Computed values

AlB2-type ScB2 (P6/mmm), at 6 GPa
functional: DFT-PBEsol
a-axis length: 3.099 angstrom
c lattice constant: 3.445 angstrom
ρ: 3.858 g cm⁻³
mean nearest-neighbour distance: 2.021 angstrom
smallest first-neighbour distance of boron: 1.789 angstrom
d_max from B to its first coordination shell: 1.789 angstrom
measured: ScB2 (hexagonal, P6/mmm) at ambient pressure: a = 3.146, c = 3.518 Å, density = 3.67 g/cm³

AuCaSb (P6_3/mmc)
functional: DFT-PBEsol
remark: without LO-TO splitting
highest phonon wavenumber at q = 0 (without LO–TO splitting): 197 1/cm

LiMgAs (F-43m)
functional: DFT-PBEsol
a-axis length: 6.153 angstrom
ρ: 3.027 g cm⁻³
mean nearest-neighbour distance: 2.664 angstrom
measured: a = 6.21 Å

Cs2Ti2Sb2O (C2/m)
functional: DFT-r2SCAN
E_f: -1.2 eV/atom